Computed values

MgZr7 (space group Fm-3m) | DFT-r2SCAN | electrons per atom (filled shells, Zr 4d): 3.2 | band centre from the Fermi level (filled shells, Zr 4d): -1.30 eV
Sc5VRu6 (space group Cmmm) | DFT-r2SCAN | formation energy: -0.6 eV per atom
monoclinic digallium trisulfide | a search for surface states (r²SCAN) | calculated part of the gap that surface states fill: 0.05 eV | calculated reach of filled surface states into the gap: 0.01 eV | calculated reach of empty surface states into the gap: 0.04 eV
L12 TiIr3, (311) facet, 3.5 Å film | DFT-PBEsol | density of states within about 0.2 eV of the Fermi level: 1.381 states/eV per atom